r²SCAN gives BaAl2GeSi (P3m1) a mean net atomic charge of Ba from Bader analysis of 1.24 e, a mean net atomic charge of Al from Bader analysis of 1.73 e, a mean net atomic charge of Ge from Bader analysis of -2.30 e and a mean net atomic charge of Si from Bader analysis of -2.40 e.
r²SCAN gives La2Cu2Au (C2/m) an unscreened free-electron (Drude) plasma energy of 3.17 eV, a minimum unscreened plasma energy over polarizations of 2.69 eV, a lowest plasmon energy ħω_pl of 11.39 eV, a localized surface plasmon resonance quality factor −ε_1/ε_2 at 633 nm of 0.79, a total solar absorptance of an opaque surface of 36 % and a T_vis of a 10 nm film of 40 %.
MACE-MPA-0 (machine-learned potential) predicts that Ag7Cu3 (C2/m) has an E_form of 0.05 eV per atom.
r²SCAN gives Mo3WO12 (Pm) a highest zone-center phonon frequency of the computed cell of 1031 cm^-1.
HSE predicts that Ga on Al's site next to a vacancy of Al in wurtzite AlN (P63mc) (remark: Ga_Al–v_Al can rearrange into a lower defect) has a total magnetic moment in charge state 0 of 3 Bohr magnetons, a total magnetic moment in charge state -1 of 2 Bohr magnetons, a total magnetic moment in charge state -2 of 1 Bohr magnetons and a total magnetic moment in charge state -3 of 0 Bohr magnetons.
r²SCAN predicts that T′-phase neodymium copper oxide (for T = 300 K) has a cubic force at classical thermal amplitudes (% of harmonic) of 16, a % of heat-carrying phonon scattering from 4ph processes of 8 and a wave-like tunneling share of κ_L in percent of 5.
HSE predicts that MoNiAu2 (P4mm) has a DOS within ~0.4 eV of E_F of 0.537 states/eV per atom.
TASK gives AlGa4NP4 (P1) (remark: doubtful) an average electron effective mass of 0.36 m_e.
LDA+U gives a (111) film of Cs2MnBr6 (about 12 Å thick (on the ordered crystal's own axes)) a net spin moment of 0.33 Bohr magnetons per atom.
r2SCAN+rVV10 with HSE06 band edges predicts that trigonal GeO2 (10-10) on a hexagonal InGaO3 (0001) substrate has a VBO (film − the substrate) of 0.0269 eV and a CBO (film − the substrate) of 2.16 eV.
r2SCAN+rVV10 gives SbSe2 (P-3m1) (remark: metallic, and in good metals electrons carry most of the heat) a B/G ratio of 2.56, a longitudinal acoustic velocity of 2.91 km/s, a transverse wave speed c_T of 1.47 km/s, an average elastic wave velocity v_m of 1.65 km/s, a T_D of 165 K and a minimum lattice thermal conductivity of 0.37 W/m·K.
r2SCAN+rVV10 gives C9H19O5P (P-1) a conduction-band density-of-states effective mass of 1.1 m_e, a CB effective density of states at room temperature of 2.7e+19 cm⁻³, an energy separation between the two lowest conduction bands of 0.56 eV, a m_h of 3.4 m_e, a m*_DOS,h of 4.8 m_e and a N_v at room temperature of 2.7e+20 cm⁻³.
r²SCAN gives WMo2PtN (P4/mmm) an unscreened free-electron (Drude) plasma energy of 5.70 eV, a minimum unscreened plasma energy over polarizations of 5.52 eV, a lowest plasmon energy ħω_pl of 12.07 eV, a localized surface plasmon resonance quality factor −ε_1/ε_2 at 633 nm of 0.14, a total solar absorptance of an opaque surface of 33 % and a T_vis of a 10 nm film of 19 %.
r²SCAN predicts that GdNbO4 (P2/c) (at 600 K) has a frequency below which phonons contribute 50% of κ_L of 71 cm^-1 and a frequency below which phonons contribute 90% of κ_L of 379 cm^-1.
GGA-PBEsol predicts that VRu3 (Pm-3m) has a volume of 13.3 A^3/atom.
r2SCAN+rVV10 gives RbTl2NbBr8 (P2/m) a mean net atomic charge of Rb from Bader analysis of 0.87 e, a mean net atomic charge of Tl from Bader analysis of 0.69 e, a mean net atomic charge of Nb from Bader analysis of 2.13 e and a mean net atomic charge of Br from Bader analysis of -0.55 e.